At the r2SCAN+rVV10 level, the cubic HfW₂(110)/hexagonal V₂AlC(0001) interface shows a work per unit area to separate the interface into two free surfaces of 4.85 J/m², a shortest distance across the interface of 2.58 Å and a junction contact potential of -0.64 eV.
At the r2SCAN with HSE06 band edges level, the Dy_Bi defect in orthorhombic Bi₂Ba₂O₇ [Imma, orthorhombic] (4d site at (0.25, 0.25, 0.75)) shows a N_unpaired (excluding 4f, q = +1) of 1, a N_unpaired (excluding 4f, q = 0) of 0.00 and a N_unpaired (excluding 4f, q = -2) of 0.00.
At the PET-MAD-S 1.6+D3(BJ) (machine-learned potential) level, rhombohedral Ga₄HgAs₄Se [R3m, rhombohedral] ([11̄00] axis strained uniaxially by +1.2%) shows an energy relative to the unstrained structure of 0.903 meV per atom and an axial stress under uniaxial loading (tensile positive) of 1.045 GPa.
At the r2SCAN meta-GGA level, Ti7TaC8 [Fm-3m] shows a resistivity temperature coefficient α at 300 K of 0.53 % per K, an electrical resistivity at 77 K of 0.66 μΩ cm, a 300 K resistivity of a 8 nm line along the most conductive of the three axes of 24 μΩ cm, a current-weighted electron mean free path at 300 K of 14 nm, a transport relaxation time τtr (Drude model, 300 K) of 18 fs and a κel at 300 K from the Wiedemann–Franz relation of 55 W/m-K.